Q: What does r2SCAN+rVV10 give for ScMoO$_{4}$ (space group C2/m)?
A: The formation energy is -2.9 eV per atom.